r2SCAN+rVV10 run on Cu₂CdSiSeS₃ (Cm) finished: unit-cell volume (Z = 2) = 313.8 Å³
r2SCAN+D3(BJ) run on MgIn2 (Cmmm) finished: conventional cell volume (12 atoms) = 278.6 Å³, volume per atom = 23.21 Å³
PBEsol run on calcium aluminum gallium oxide (Ca₂AlGaO₅) (P1) finished: cell volume V (18 atoms) = 209.9 Å³
MACE-MPA-0 (machine-learned potential) run on Pd4Te (P-421c) finished: unit-cell volume (Z = 2) = 174.9 Å³, volume per atom = 17.49 Å³
MACE-MPA-0 (machine-learned potential) run on MgSnCSe (Aem2) finished: volume of the conventional unit cell = 663.3 Å³, number of atoms in the cell = 32, volume per atom = 20.73 Å³
EAM (force field) run on Mg₃Cu₃Ag₂ intermetallic (C222) finished: unit cell volume (16 atoms) = 273.4 Å³
SCAN run on sodium magnesium phosphide (NaMgP) (P6̄m2) finished: volume of the unit cell = 71.29 Å³, number of atoms in the cell = 3
PBEsol run on CsCl-type SnSb (Pm3̄m) finished: unit cell volume (2 atoms) = 52.05 Å³
LDA run on trigonal Se (P3₂21) (remark: doubtful: it relaxed to a cell whose proportions differ from the given one's by over 8%) finished: cell volume V (3 atoms) = 71.96 Å³
HSE06 run on Zn3BeN2O (P4/mmm) finished: cell volume (7 atoms) = 71.25 Å³, volume per atom = 10.18 Å³
r2SCAN+rVV10 run on Fr₅HBr₄ (I4/mmm) finished: volume of the conventional unit cell = 956.0 Å³, number of atoms in the cell = 20
r2SCAN run on Ta (Im-3m) finished: unit cell volume = 36.20 Å³, number of atoms in the cell = 2
PBEsol run on RuAl7 (Pmmm) finished: volume of the unit cell = 121.9 Å³, number of atoms in the cell = 8
r2SCAN run on Ga₃P₂N (Cc) finished: conventional cell volume (24 atoms) = 403.8 Å³
r2SCAN+D3(BJ)+SOC run on Cd₂OS (P3m1) finished: unit cell volume = 80.77 Å³, number of atoms in the cell = 4, volume per atom = 20.19 Å³
MACE-MPA-0 (machine-learned potential) run on AuMn intermetallic (Pm3̄m) (remark: not the ground state) finished: unit cell volume = 33.29 Å³, number of atoms in the cell = 2
SevenNet-l3i5 (machine-learned potential) run on Heusler PrAg₂In (remark: not the ground state) finished: unit-cell volume = 372.1 Å³, number of atoms in the cell = 16
r2SCAN run on Ti2CSn (Ama2) finished: cell volume V = 300.4 Å³, number of atoms in the cell = 16, volume per atom = 18.77 Å³
r2SCAN+rVV10 run on thulium antimonide (Tm₅Sb₂) (Cmcm) finished: conventional cell volume (28 atoms) = 753.2 Å³, volume per atom = 26.90 Å³
LDA run on CsBa₂ intermetallic (P6₃/mmc) (remark: doubtful) finished: volume of the unit cell (12 atoms) = 809.4 Å³
PBEsol run on Sn2C (Imma) finished: unit cell volume = 244.1 Å³, number of formula units Z = 4, volume per atom = 20.34 Å³
PBEsol run on lead germanide (PbGe₉) (Cm) finished: unit cell volume = 488.2 Å³, number of formula units Z = 2, volume per atom = 24.41 Å³
HSE06 run on NpMn2Ge2 (I4/mmm) (remark: not the ground state; doubtful) finished: unit cell volume = 196.1 Å³, number of atoms in the cell = 10, volume per atom = 19.61 Å³
PBEsol run on zinc-blende SiGe (F-43m) finished: unit cell volume (8 atoms) = 171.6 Å³
GFN1-xTB (tight binding) run on Ge₃C (P4̄m2) finished: unit cell volume (4 atoms) = 73.11 Å³
PBE run on Zr5Ta3C7 (Cm) finished: conventional cell volume (Z = 2) = 390.6 Å³
PET-MAD-S 1.6 (machine-learned potential) run on BaMg6Al2 (P4/mmm) finished: unit-cell volume = 226.7 Å³, number of formula units Z = 1
r2SCAN run on Ga₂₃O₂₇N₅ (P1) finished: volume of the unit cell (Z = 1) = 567.1 Å³, volume per atom = 10.31 Å³
rigid-ion Morse (force field) run on hematite (Fe₂O₃) finished: unit cell volume (hexagonal axes) = 285.1 Å³, number of atoms in the cell = 30, volume per atom = 9.504 Å³
r2SCAN+rVV10 run on Al₂Si₉C₉O₄ (P3m1) finished: conventional cell volume = 239.0 Å³, number of formula units Z = 1, volume per atom = 9.960 Å³
GFN1-xTB (tight binding) run on NbMoS₃Se (P3m1) finished: unit cell volume (Z = 1) = 103.8 Å³, volume per atom = 17.30 Å³
r2SCAN run on ThSi2 (P6/mmm) finished: cell volume V (Z = 1) = 61.19 Å³